GeO (space group Pca21), native O interstitial by r²SCAN+rVV10 with HSE06 band edges (remark: further charges may be stable) => (0/−2) charge transition level above the VBM 1.34 eV, (0/−2) charge transition level below the CBM 1.38 eV
Ga5P3Se3 (space group Pmm2), Se-site vacancy, site multiplicity 1, Wyckoff letter b, coordinates 0, 0.5, 0.26 by HSE06 => (+2/0) charge transition level above the VBM 0.02 eV, (+2/0) charge transition level below the CBM 1.57 eV, (0/−1) charge transition level above the VBM 1.08 eV, (0/−1) charge transition level below the CBM 0.51 eV, (−1/−2) charge transition level above the VBM 1.48 eV, (−1/−2) charge transition level below the CBM 0.11 eV
AgCuGa2O4 (space group P-6m2), Sr substituting for Ag by HSE06 => (+1/0) charge transition level above the VBM 1.58 eV, (+1/0) charge transition level below the CBM 0.06 eV
AgNa3O2 (space group Ibam), Sr substituting for Ag by r²SCAN with HSE06 band edges => (+1/0) charge transition level above the VBM 2.08 eV, (+1/0) charge transition level below the CBM 0.20 eV